Crystal  Space group  System  experiment  Theory  Remark  Result
LaBiO2S  P21/m  -  -  r²SCAN  without LO-TO splitting  highest zone-center phonon 461 cm⁻¹
Fe2Pt3Ni3  Cm  -  -  PBEsol+DMFT  -  largest lasting moment of a d shell in the paramagnet 2.556 μB; largest instantaneous moment of a d shell 2.791 μB
Ba2YAlSe5  P-1  -  -  r2SCAN+rVV10  -  elastic constant (C44) 23.0 GPa; elastic constant (C55) 20.5 GPa; elastic constant (C66) 27.8 GPa; elastic constant (C14) 1.1 GPa; elastic constant (C15) -1.3 GPa; elastic constant (C16) -8.1 GPa
NiV2F12  P-1  -  -  r2SCAN+U+rVV10  -  layer net moment 2 μB per formula unit; layer thickness between outermost nuclei 7.00 Å; layer strain when freed 0.0 %; layer spacing in the crystal 8.05 Å; shortest contact between layers 2.80 Å
Ag2CdO4  I41/amd  -  -  r²SCAN  -  rms displacement along one axis at 298 K (Ag) 0.101 Å; rms displacement along one axis at 298 K (Cd) 0.116 Å; rms displacement along one axis at 298 K (O) 0.116 Å
Ti3Ni4Ge4  Immm  -  -  rVV10  doubtful: it includes the strain energy of another functional's geometry  formation energy -0.45 eV per atom
orthorhombic dysprosium aluminate  -  -  density 7.702 g/cm³ (perovskite, from unit-cell volume)  r²SCAN  -  density 7.78 g/cm³; energy above competing phases -10 meV/atom
Cu2Ni5  C2/m  -  -  EAM (force field)  -  bulk modulus 166 GPa
C10H16  P-421c  -  -  r2SCAN+rVV10  -  bulk modulus 12 GPa
CuAlSnS4  Imma  electrons in the conduction band  -  HSE06 + SOC  -  highest power factor over relaxation time (300 K) 6.0 ×10¹⁰ W/(m K² s); highest power factor over relaxation time (600 K) 15 ×10¹⁰ W/(m K² s); highest power factor over relaxation time (900 K) 28 ×10¹⁰ W/(m K² s)
KBa2IO6  R-3  -  -  r²SCAN  -  volume 16.3 Å³ per atom
Ti2Pd9Cu  P4/mmm  -  -  r²SCAN  -  states at the Fermi level 0.57 per eV per atom
GaAlN2  R-3m  at 4 GPa  -  HSE  -  calculated smallest direct gap 4.476 eV
platinum(100)/thallium tetrafluoroaluminate (001) interface  -  -  -  r2SCAN+rVV10 with HSE06 band edges  this method failed a lab check: a barrier's change between two metals on one substrate  electron barrier 2.91 eV; hole barrier 2.35 eV
Ta4GaP  P4/mcc  -  -  r²SCAN  -  electrons per atom (filled shells, P 3p) 3.4; band centre from the Fermi level (filled shells, P 3p) -5.96 eV
Ag2Cu2TiTe4  I-42m  -  -  HSE  -  calculated band gap 1.64 eV